First-principles data

Within r²SCAN, ZrAu<sub>2</sub>PtO<sub>5</sub> (Pm, No. 6) is found to have a volume of the conventional unit cell of 237.2 Å³ and a number of formula units Z of 2.